BEEF-vdW run on palladium silicide (Pd2Si) [P4/nmm, #129] finished: unit-cell volume = 90.76 Å³, number of atoms in the cell = 6
MACE-MPA-0 (machine-learned potential) run on PtPd3Ni2Si3 [Amm2, #38] finished: unit-cell volume = 241.3 Å³, number of atoms in the cell = 18
DFT-r2SCAN run on ScZrAs2 [R-3m, #166] finished: unit-cell volume (hexagonal axes) = 244.1 Å³, number of atoms in the cell = 12, volume per atom = 20.34 Å³
SevenNet-0 (machine-learned potential) run on Ca2TiSnO6 [P4/mmm, #123] finished: unit-cell volume = 126.2 Å³, number of atoms in the cell = 10
rSCAN run on Ba2AlBiO6 [Fm-3m] finished: unit-cell volume = 536.7 Å³, number of formula units Z = 4
DFT-PBEsol run on Sn4Pb [I4/m, #87] finished: unit-cell volume = 272.3 Å³, number of atoms in the cell = 10
DFT-r2SCAN run on Sr2Ag2O3 [Fdd2, #43] finished: unit-cell volume = 973.8 Å³, number of atoms in the cell = 56
DFT-r2SCAN run on Pb4GeS5 [I4, #79] finished: unit-cell volume (20 atoms) = 513.8 Å³
MACE-MPA-0+D3(BJ) (machine-learned potential) run on BaAlGaB2O7 [R3] finished: unit-cell volume (hexagonal axes, Z = 3) = 557.7 Å³
DFT-r2SCAN run on Ta5MoCo4 [P4/mmm, #123] finished: unit-cell volume (10 atoms) = 145.5 Å³, volume per atom = 14.55 Å³
PET-MAD-S 1.6 (machine-learned potential) run on Ti5Ru4Al [P4/mmm] finished: unit-cell volume (Z = 1) = 148.4 Å³
EAM (force field) run on Ag2Cu7 [R-3, #148] finished: unit-cell volume (hexagonal axes, 27 atoms) = 356.9 Å³
OFR2 run on zincblende beryllium telluride finished: unit-cell volume (Z = 4) = 178.9 Å³
DFT-r2SCAN run on NbRh3 [Pm-3m] finished: unit-cell volume (4 atoms) = 57.80 Å³
SevenNet-l3i5+D3(BJ) (machine-learned potential) run on zincblende hafnium carbide [F-43m, #216] finished: unit-cell volume = 125.9 Å³, number of formula units Z = 4
r2SCAN+rVV10+SOC run on MgHg2ZnTe4 [P-4m2, #115] finished: unit-cell volume (8 atoms) = 259.7 Å³, volume per atom = 32.46 Å³
DFT-PBEsol run on WNb2VC4 [Pmm2] finished: unit-cell volume (Z = 1) = 84.14 Å³
DFT-r2SCAN run on Hf6RhSb2 [P-62m, #189] finished: unit-cell volume = 188.7 Å³, number of atoms in the cell = 9
DFT-PBEsol run on In3Ga5P8 [P3m1, #156] finished: unit-cell volume = 352.6 Å³, number of atoms in the cell = 16
DFT-HSE06 run on AgAu3Ga4O8 [R-3m, #166] finished: unit-cell volume (hexagonal axes) = 578.4 Å³, number of atoms in the cell = 48
DFT-PBEsol run on GaBNSb [P3m1, #156] finished: unit-cell volume = 59.74 Å³, number of atoms in the cell = 4, volume per atom = 14.93 Å³
DFT-r2SCAN run on Mg3ZnS4 [P-43m, #215] finished: unit-cell volume = 174.5 Å³, number of atoms in the cell = 8, volume per atom = 21.82 Å³
DFT-r2SCAN run on Zr3GaN [Cmcm, #63] finished: unit-cell volume = 343.2 Å³, number of formula units Z = 4, volume per atom = 17.16 Å³
DFT-r2SCAN run on HgZr4N3 [P6_3/mmc, #194] finished: unit-cell volume = 233.9 Å³, number of formula units Z = 2, volume per atom = 14.62 Å³
DFT (LDA) run on MoCu3Te4 [P-43m] finished: unit-cell volume (8 atoms) = 190.9 Å³
r2SCANh run on Ba4Cu3Ge20 [Pm-3n] finished: unit-cell volume (Z = 2) = 1216 Å³, volume per atom = 22.52 Å³
DFT-PBE run on Au2In3Sb [R3m, #160] finished: unit-cell volume (hexagonal axes, 18 atoms) = 459.6 Å³
r2SCAN-L run on Pd2AuCu [P4/mmm, #123] finished: unit-cell volume = 60.75 Å³, number of formula units Z = 1
DFT (LDA) run on orthorhombic yttrium fluoride finished: unit-cell volume (Z = 4) = 181.3 Å³, volume per atom = 11.33 Å³
MACE-MPA-0 (machine-learned potential) run on zirconium silicate (ZrSiO4) [P2_1/c, #14] finished: unit-cell volume (Z = 2) = 124.4 Å³
DFT-PBE run on silver copper sulfide (AgCuS) [Pnma, #62] finished: unit-cell volume = 223.6 Å³, number of formula units Z = 4
DFT-HSE06 run on Ba2LaTaSe6 [R-3] finished: unit-cell volume (hexagonal axes) = 923.1 Å³, number of atoms in the cell = 30